Simulation summary

| formula | symmetry | functional | result |
|---|---|---|---|
| Ga2B2AsSb3 | Pm | rev-vdW-DF2 | volume of the unit cell 183.1 Å³; number of atoms in the cell 8; volume per atom 22.89 Å³ |
| ScLiSe2 | P-3m1 | HSE06 | volume of the unit cell (4 atoms) 82.16 Å³ |
| NbVMo2 | P4/mmm | HSE06 | volume of the unit cell 61.19 Å³; number of formula units Z 1; volume per atom 15.30 Å³ |
| potassium dichloroargentate(I) | P4/mmm | PET-OMAD-S (machine-learned potential) | volume of the unit cell 98.21 Å³; number of atoms in the cell 4 |
| Sn2TeSe | Pmc21 | PBE+rVV10L | volume of the unit cell (8 atoms) 237.5 Å³; volume per atom 29.69 Å³ |
| CsBrF2 | R-3m | PBEsol | volume of the unit cell (hexagonal axes) 277.2 Å³; number of formula units Z 3 |
| wurtzite cadmium monoxide | - | PBEsol | volume of the unit cell (4 atoms) 64.89 Å³ |
| SiGe3O8 | P-4m2 | PBE | volume of the unit cell (12 atoms) 242.6 Å³ |
| Ga3AlP2As2 | Cm | LDA | volume of the unit cell 335.7 Å³; number of formula units Z 2 |
| SrNb2O6 | P-31m | vdW-DF3-opt1 | volume of the unit cell (9 atoms) 127.4 Å³ |
| Mg2VNi3Sb3 | Imm2 | PBE | volume of the unit cell 322.9 Å³; number of formula units Z 2 |
| sursassite Mn2Al3Si3O11(OH)3 | - | revTPSS | volume of the unit cell (Z = 2) 459.5 Å³ |
| NaTiS4 | P21/c | r2SCAN+rVV10 | volume of the unit cell (Z = 8) 994.6 Å³ |
| TaSn3S8 | C2/m | optPBE-vdW | volume of the unit cell 570.0 Å³; number of atoms in the cell 24 |
| Cd16Zn7BeSe16S8 | Pm | HSEsol | volume of the unit cell (48 atoms) 1172 Å³ |
| Sn3SiO8 | Pmmm | PET-OMat-S (machine-learned potential) | volume of the unit cell (12 atoms) 138.0 Å³; volume per atom 11.50 Å³ |